DFT-r2SCAN run on phi-Mn3Al10 finished: Fermi-level density of states = 0.33 per eV per atom
DFT-r2SCAN run on LaRu2Zn2C in P4/mmm finished: Fermi-level density of states = 0.46 per eV per atom
DFT-r2SCAN run on Ba1 Ga1 Ni1 in P21/c, no. 14 finished: Fermi-level density of states = 0.66 per eV per atom
DFT-r2SCAN run on Mo3 Nb1 W4 in Pmmm, no. 47 finished: Fermi-level density of states = 0.42 per eV per atom
DFT-r2SCAN run on Ca2 O6 Rh1 Ti1 in P21/c, no. 14 finished: Fermi-level density of states = 0.40 per eV per atom
DFT-r2SCAN run on Al9 Y3 Zn2 in Immm, no. 71 finished: Fermi-level density of states = 0.27 per eV per atom
DFT-r2SCAN run on Pt1 Rh3 W1 in P-1, no. 2 finished: Fermi-level density of states = 0.97 per eV per atom
DFT-r2SCAN run on Ca2Ir2GaAl in Ibam finished: Fermi-level density of states = 0.40 per eV per atom
DFT-r2SCAN run on C1 Ga2 N1 Sc6 in Fm-3m, no. 225 finished: Fermi-level density of states = 0.35 per eV per atom
DFT-r2SCAN run on Ga3 La2 Pd1 Zn4 in P-4m2, no. 115 finished: Fermi-level density of states = 0.39 per eV per atom
DFT-r2SCAN run on Co2 Zn1 in I4/mmm, no. 139 finished: Fermi-level density of states = 0.52 per eV per atom
r2SCAN+rVV10 run on Ba2 Ge1 La1 Se5 in Cmc21, no. 36 finished: Fermi-level density of states = 0.045 per eV per atom
DFT-r2SCAN run on Ag1 Al2 Sc1 in P4/mmm, no. 123 finished: Fermi-level density of states = 0.42 per eV per atom
DFT-r2SCAN run on Ag3 Ba4 Pt1 in Pmm2, no. 25 finished: Fermi-level density of states = 0.70 per eV per atom
DFT-r2SCAN run on Al5 Cu1 Y6 in Cmmm, no. 65 finished: Fermi-level density of states = 0.45 per eV per atom
DFT-r2SCAN run on Al4 Ba2 Si3 Zn1 in P-4m2, no. 115 finished: Fermi-level density of states = 0.25 per eV per atom
DFT-r2SCAN run on Mg3 N1 Y3 in Fd-3m, no. 227 finished: Fermi-level density of states = 0.49 per eV per atom
DFT-r2SCAN run on B2 Pd1 Pt3 in Pm, no. 6 finished: Fermi-level density of states = 0.21 per eV per atom
DFT-r2SCAN run on Eu1 Pd1 Sn1 in Pnma, no. 62 finished: Fermi-level density of states = 0.66 per eV per atom
DFT-r2SCAN run on Ag2 Sn1 Sr5 in I4/mcm, no. 140 finished: Fermi-level density of states = 0.50 per eV per atom
DFT-r2SCAN run on Au6 Rh1 Sr12 in R-3, no. 148 finished: Fermi-level density of states = 0.47 per eV per atom
DFT-r2SCAN run on KC8 in Fddd finished: Fermi-level density of states = 0.20 per eV per atom
DFT-r2SCAN run on Pt2 Ru1 V1 in P4/mmm, no. 123 finished: Fermi-level density of states = 0.69 per eV per atom
DFT-r2SCAN run on quaternary Heusler MnCoNiSn finished: Fermi-level density of states = 0.22 per eV per atom
r2SCAN+rVV10 run on Bi5 Sb1 Sc6 in C2/m, no. 12 finished: Fermi-level density of states = 0.15 per eV per atom
DFT-r2SCAN run on Nb9PdAs7 in P-6 finished: Fermi-level density of states = 0.43 per eV per atom
DFT-r2SCAN run on PaTcSiH2 in Cmcm finished: Fermi-level density of states = 0.57 per eV per atom
DFT-r2SCAN run on Ba2 Pd1 Zn3 in Fmmm, no. 69 finished: Fermi-level density of states = 0.55 per eV per atom
DFT-r2SCAN run on Ag4 Ca1 Sr2 Zn3 in P-4m2, no. 115 finished: Fermi-level density of states = 0.52 per eV per atom
DFT-r2SCAN run on Fe6 Pt1 Rh5 in P2/m, no. 10 finished: Fermi-level density of states = 0.72 per eV per atom
DFT-r2SCAN run on Ga4 Sc2 Sr1 in Immm, no. 71 finished: Fermi-level density of states = 0.54 per eV per atom
DFT-r2SCAN run on Ga3 Ni1 Sc3 in C2/m, no. 12 finished: Fermi-level density of states = 0.49 per eV per atom